When intermetallic BaLa5Zn6 in No. 65 is calculated with r2SCAN meta-GGA, the bulk modulus is 43 GPa.

We ran DFT (PBEsol) on Hf3Zr3GeSi2 in No. 189 (lattice parameters set to Hf3Ti3GeSi2 values) and found that its bulk modulus is 211 GPa.

When La9Al3N2 (lanthanum aluminum nitride) in No. 164 is calculated with r2SCAN meta-GGA, the bulk modulus is 48 GPa.

We ran r2SCAN meta-GGA on CaCu3Se3 (calcium copper selenide) in No. 148 and found that its bulk modulus is 56 GPa.

When intermetallic Nb4Ru2NiAl9 in No. 99 is calculated with DFT (PBEsol), the bulk modulus is 156 GPa.

We ran MACE-MPA-0 (machine-learned potential) on intermetallic LaYAgZn in No. 216 and found that its bulk modulus is 51 GPa.

When intermetallic La7CoPt4 in No. 8 is calculated with r2SCAN meta-GGA, the bulk modulus is 55 GPa.

When Na4Ni3Pd3 in Cm is calculated with PET-OMat-S (machine-learned potential), the bulk modulus is 50 GPa.

We ran r2SCAN+U on HfVF6 in Fm-3m and found that its bulk modulus is 83 GPa.

We ran MACE-MPA-0 (machine-learned potential) on ZrCoGe in P4/nmm and found that its bulk modulus is 152 GPa.

We ran r2SCAN meta-GGA on LuInO3 (lutetium indium oxide) in No. 62 and found that its bulk modulus is 166 GPa.

When Hf2N2S in I4/mmm is calculated with PET-OMAD-S (machine-learned potential), the bulk modulus is 132 GPa.

We ran r2SCAN meta-GGA on intermetallic Ca2Zn3Ga4Sn in No. 115 and found that its bulk modulus is 61 GPa.

When La2IrAgC (lanthanum iridium silver carbide) in No. 123 is calculated with r2SCAN meta-GGA, the bulk modulus is 102 GPa.

We ran HISS+SOC on Na2HfSeO6 in No. 148 and found that its bulk modulus is 174 GPa.

When Zr3Zn3C in Fd-3m is calculated with r2SCAN meta-GGA, the bulk modulus is 134 GPa.

When V6IrSi in Pm-3 is calculated with r2SCAN meta-GGA, the bulk modulus is 230 GPa.

We ran r2SCAN+rVV10 on TlAsO3 in No. 148 and found that its bulk modulus is 43 GPa.

When Nb2Ni3Se8 (niobium nickel selenide) in No. 55 is calculated with r2SCAN meta-GGA, the bulk modulus is 31 GPa.

When NiPd2Te2 (nickel palladium telluride) in No. 72 is calculated with r2SCAN meta-GGA, the bulk modulus is 97 GPa.

We ran vdW-DF2 on fcc Pt and found that its bulk modulus is 172 GPa. Experiment gives it a bulk modulus of 278.3 GPa (fcc).

We ran r2SCAN meta-GGA on LiMgBN2 in No. 119 and found that its bulk modulus is 87 GPa.

When intermetallic MnRu3 in No. 194 is calculated with r2SCAN meta-GGA, the bulk modulus is 235 GPa.

When CaLaIrO6 in P-31c is calculated with r2SCAN meta-GGA, the bulk modulus is 110 GPa.